Computed values

Q: What does r2SCAN give for Mn2CoGe2 [P-6m2]?
A: The volume of the unit cell (Z = 1) is 73.10 Å³ and the volume per atom is 14.62 Å³.